Simulation summary

Compound & Space group & Case & Functional & Result \\
\hline
Ca2PdPt3 & R-3m & - & PBEsol+DMFT & max. long-lived d moment (PM state) 0.026 μB; maximum equal-time d-shell moment 0.630 μB; quasiparticle mass enhancement 1.006 \\
wolframite-type MgWO4 & P2/c & Co substituting for W, 25% Co & PBEsol+DMFT & max. long-lived d moment (PM state) 0.432 μB; maximum equal-time d-shell moment 1.473 μB \\